PBEsol+DMFT at 600 K with a fixed double counting gives Y2Co3Al (P63/mmc) (double counting: fixed, kelvin: 600) a magnetic-ion contribution to the states at the poorer edge of the DMFT gap (0 if there is no gap or a wide band sets it) of 0.0 %.

PBEsol+DMFT at 600 K with a fixed double counting gives Ti6Sn5 (P63/mmc) (double counting: fixed, kelvin: 600) a magnetic-ion contribution to the states at the poorer edge of the DMFT gap (0 if there is no gap or a wide band sets it) of 0.0 %.

PBEsol+DMFT at 600 K with U = 4.6 eV and J = 0.75 eV predicts that Mo2O3 (R-3c) (u: 4.6, j: 0.75, double counting: following, kelvin: 600) has a magnetic-ion contribution to the states at the poorer edge of the DMFT gap (0 if there is no gap or a wide band sets it) of 84 %.

PBEsol+DMFT at 1200 K gives CoSiF6 (R-3) (double counting: following, kelvin: 1200) a magnetic-ion contribution to the states at the poorer edge of the DMFT gap (0 if there is no gap or a wide band sets it) of 97 %.

PBEsol+DMFT at 600 K gives ZnNiFe4O8 (R3m) (double counting: following, kelvin: 600) a magnetic-ion contribution to the states at the poorer edge of the DMFT gap (0 if there is no gap or a wide band sets it) of 42 %.

PBEsol+DMFT at 600 K predicts that KCo2O4 (P21/m) (double counting: following, kelvin: 600) has a magnetic-ion contribution to the states at the poorer edge of the DMFT gap (0 if there is no gap or a wide band sets it) of 63 %.

PBEsol+DMFT at 600 K with a fixed double counting predicts that CuAl2-type Zr2Fe (double counting: fixed, kelvin: 600) has a magnetic-ion contribution to the states at the poorer edge of the DMFT gap (0 if there is no gap or a wide band sets it) of 0.0 %.

PBEsol+DMFT at 600 K predicts that TlSrLaCuO5 (Aem2) (double counting: following, kelvin: 600) has a magnetic-ion contribution to the states at the poorer edge of the DMFT gap (0 if there is no gap or a wide band sets it) of 0.0 %.

PBEsol+DMFT at 600 K gives TiSBr (Pmmn) a magnetic-ion contribution to the states at the poorer edge of the DMFT gap (0 if there is no gap or a wide band sets it) of 0.0 %.

PBEsol+DMFT at 600 K predicts that MnB2O4 (C2/c) (double counting: following, kelvin: 600) has a magnetic-ion contribution to the states at the poorer edge of the DMFT gap (0 if there is no gap or a wide band sets it) of 61 %.

PBEsol+DMFT at 600 K predicts that NaCoSeCl (P4/nmm) (double counting: following, kelvin: 600) has a magnetic-ion contribution to the states at the poorer edge of the DMFT gap (0 if there is no gap or a wide band sets it) of 0.0 %.

PBEsol+DMFT at 600 K predicts that CsRuSe2 (C2/c) (double counting: following, kelvin: 600) has a magnetic-ion contribution to the states at the poorer edge of the DMFT gap (0 if there is no gap or a wide band sets it) of 0.0 %.

PBEsol+DMFT at 1200 K gives Na2MnRuO4 (C2/m) (double counting: following, kelvin: 1200) a magnetic-ion contribution to the states at the poorer edge of the DMFT gap (0 if there is no gap or a wide band sets it) of 76 %.

PBEsol+DMFT at 600 K with U = 4.5 eV predicts that MoKrI3 (P63/mmc) (u: 4.5, double counting: following, kelvin: 600) has a magnetic-ion contribution to the states at the poorer edge of the DMFT gap (0 if there is no gap or a wide band sets it) of 0.0 %.

PBEsol+DMFT at 600 K gives MnTcO3 (R3c) (double counting: following, kelvin: 600) a magnetic-ion contribution to the states at the poorer edge of the DMFT gap (0 if there is no gap or a wide band sets it) of 69 %.

PBEsol+DMFT at 600 K predicts that Co2Al3F15 (P2) (double counting: following, kelvin: 600) has a magnetic-ion contribution to the states at the poorer edge of the DMFT gap (0 if there is no gap or a wide band sets it) of 93 %.